Simulation summary

When ZrHf2N4 (Pnma, no. 62) is calculated with a calculation of effective masses (r2SCAN on HSE06's structure, without spin-orbit coupling), the splitting between the top two valence bands at the VBM is 0.39 eV.